Calculated properties

tetragonal BaMnCoP2 (I-4m2, No. 119)
functional: PBEsol+DMFT
Sommerfeld coefficient γ: 9.435 mJ/(mol K²)

V2In (I4/mmm)
functional: PBEsol+DMFT
Sommerfeld coefficient γ: 7.008 mJ/(mol K²)

cubic TiCoCu4 (F-43m, No. 216)
functional: PBEsol+DMFT
Sommerfeld coefficient γ: 27.240 mJ/(mol K²)

hexagonal Ti4Al3 (P6/mmm, No. 191), +4.5% shear strain between [1-100] and [0001]
functional: PBEsol+DMFT
Sommerfeld coefficient γ: 11.151 mJ/(mol K²)

monoclinic Co5Pt2 (C2/m, No. 12)
functional: PBEsol+DMFT
Sommerfeld coefficient γ: 105.21 mJ/(mol K²)

rhombohedral Sc4IrCoPd2 (R-3m, No. 166)
functional: PBEsol+DMFT
Sommerfeld coefficient γ: 10.848 mJ/(mol K²)

Ir3Ni (Pmmm), (110) surface, 4.4 Å film
functional: PBEsol+DMFT
Sommerfeld coefficient γ: 14.488 mJ/(mol K²)

monoclinic RhAl3 (C2/c, No. 15)
functional: PBEsol+DMFT
Sommerfeld coefficient γ: 3.752 mJ/(mol K²)

tetragonal CoNi2 (I4/mmm, No. 139), +0.5% biaxial strain in the (001) plane
functional: PBEsol+DMFT
Sommerfeld coefficient γ: 73.44 mJ/(mol K²)

Cr3N2 (R-3c)
functional: PBEsol+DMFT
Sommerfeld coefficient γ: 17.565 mJ/(mol K²)

monoclinic Ru2Co3Ni2 (Cm, No. 8), (010) surface plane, 3.6 Å film
functional: PBEsol+DMFT
Sommerfeld coefficient γ: 70.35 mJ/(mol K²)

Cr2MoVN4 (P3m1), P3m1 order with 9% unlike pairs
functional: PBEsol+DMFT
Sommerfeld coefficient γ: 15.352 mJ/(mol K²)

orthorhombic Ti6MoCo5 (Immm, No. 71), (001) surface plane, 12.6 Å film
functional: PBEsol+DMFT
Sommerfeld coefficient γ: 24.06 mJ/(mol K²)

triclinic CoPt3Cu4 (P-1, No. 2)
functional: PBEsol+DMFT
Sommerfeld coefficient γ: 72.144 mJ/(mol K²)

TiSnS2Se2 (Pm)
functional: PBEsol+DMFT
Sommerfeld coefficient γ: 3.252 mJ/(mol K²)

rhombohedral V4W (R-3m, No. 166), at 4.5 GPa
functional: PBEsol+DMFT
Sommerfeld coefficient γ: 21.195 mJ/(mol K²)

orthorhombic LaNi2AsN (Cmcm, No. 63)
functional: PBEsol+DMFT
Sommerfeld coefficient γ: 10.920 mJ/(mol K²)

tetragonal MnCoS2 (P-4m2, No. 115)
functional: PBEsol+DMFT
Sommerfeld coefficient γ: 12.012 mJ/(mol K²)

cubic Nb2MoCo (Fm-3m, No. 225), (110) surface plane, 4.4 Å film
functional: PBEsol+DMFT
Sommerfeld coefficient γ: 25.424 mJ/(mol K²)

orthorhombic LaHf2CoIr (Cmcm, No. 63)
functional: PBEsol+DMFT
Sommerfeld coefficient γ: 11.385 mJ/(mol K²)

rhombohedral V2WRe2 (R-3m, No. 166)
functional: PBEsol+DMFT
Sommerfeld coefficient γ: 6.200 mJ/(mol K²)

tetragonal Pt5Ni4Cu (P4/mmm, No. 123)
functional: PBEsol+DMFT
Sommerfeld coefficient γ: 69.47 mJ/(mol K²)

orthorhombic VTe3 (Cmcm, No. 63)
functional: PBEsol+DMFT
Sommerfeld coefficient γ: 5.784 mJ/(mol K²)

monoclinic CoNiTe4 (P2_1/c, No. 14)
functional: PBEsol+DMFT
Sommerfeld coefficient γ: 13.782 mJ/(mol K²)